According to PET-OMAD-S+D3(BJ) (machine-learned potential), In2GaAlSb4 (R3m) has a cell volume (hexagonal axes) of 732.8 Å³ and a number of formula units Z of 3. According to EAM (force field), CoNi2Cu4 (Imm2) has a cell volume (Z = 2) of 160.3 Å³.